Simulation summary

formula & space group & method & result \\
\hline
FeVNb2Ti2 & C2/m, no. 12 & HSE06 hybrid DFT & unit cell volume (12 atoms) 189.9 Å³; volume per atom 15.83 Å³ \\
VRhGa2 & P4/mmm & r2SCAN meta-GGA & volume of the unit cell 56.32 Å³; number of formula units Z 1 \\